{"compound": "Ti3RuCN", "space_group": "Imm2, no. 44", "method": "MACE-MPA-0 (machine-learned potential)", "unit cell volume [Å³]": 146.6, "number of formula units Z": 2, "volume per atom [Å³]": 12.22}
{"compound": "Ba2CaTaO6", "space_group": "C2/m, no. 12", "method": "r²SCAN", "unit cell volume [Å³]": 308.7, "number of formula units Z": 2}
{"compound": "BiTaO4 (bismuth tantalate)", "space_group": "I4_1/amd, no. 141", "method": "PBEsol", "unit cell volume [Å³]": 375.6, "number of formula units Z": 4}
{"compound": "Ta3NbN4", "space_group": "C2, no. 5", "method": "RPBE", "unit cell volume [Å³]": 177.6, "number of formula units Z": 2, "volume per atom [Å³]": 11.10}
{"compound": "SnTiS4", "space_group": "P-3m1, no. 164", "method": "LDA", "unit cell volume (Z = 1) [Å³]": 117.9}
{"compound": "LiMnSe2", "space_group": "I-42d, no. 122", "method": "r²SCAN", "unit cell volume (16 atoms) [Å³]": 381.0}
{"compound": "TaMo5", "space_group": "P4/mmm, no. 123", "method": "PET-OMAD-S (machine-learned potential)", "unit cell volume (Z = 1) [Å³]": 93.99}
{"compound": "RhRu2", "space_group": "P-3m1, no. 164", "method": "MACE-MPA-0 (machine-learned potential)", "unit cell volume [Å³]": 42.29, "number of atoms in the cell": 3, "volume per atom [Å³]": 14.10}
{"compound": "Y5CuIn4", "space_group": "P4/mmm, no. 123", "method": "r²SCAN", "unit cell volume (10 atoms) [Å³]": 253.2}
{"compound": "GeTe2 (germanium ditelluride)", "space_group": "P-3m1, no. 164", "method": "LDA", "unit cell volume (3 atoms) [Å³]": 80.07}
{"compound": "A15 Nb3Pt", "method": "vdW-DF-cx", "unit cell volume [Å³]": 136.1, "number of formula units Z": 2, "volume per atom [Å³]": 17.01}
{"compound": "PbCd4Te5", "space_group": "Imm2, no. 44", "method": "PET-MAD-S 1.6 (machine-learned potential)", "unit cell volume [Å³]": 747.8, "number of atoms in the cell": 20}